Computed values

When In3Se4 (Fd-3m) is calculated with r2SCAN meta-GGA, the volumetric mass density is 5.65 g/cm3, the E_compound − E_competing phases is 68 meV/atom, the atomization energy per atom is 3.09 eV atom⁻¹ and the electronic density of states at the Fermi level N(E_F) is 0.31 per eV per atom.
When Nb3SbC (Cmcm) is calculated with r2SCAN meta-GGA, the volumetric mass density is 8.351 g/cm3, the mean nearest-neighbour distance is 2.323 Å, the unit-cell parameter a is 3.403 Å, the cell length b is 11.41 Å, the unit cell dimension c is 8.449 Å and the average distance from the Sb site to its 8 nearest neighbors is 2.887 Å.
When Sr8O7(O2) (R-3m) is calculated with r2SCAN meta-GGA, the volumetric mass density is 4.84 g/cm3, the E_compound − E_competing phases is 71 meV/atom and the atomization energy per atom is 5.10 eV atom⁻¹.
When ordered ZnTe0.5S0.5 (I-42d) is calculated with r2SCAN+rVV10, the volumetric mass density is 5.16 g/cm3, the E_compound − E_competing phases is 37 meV/atom and the atomization energy per atom is 2.95 eV atom⁻¹.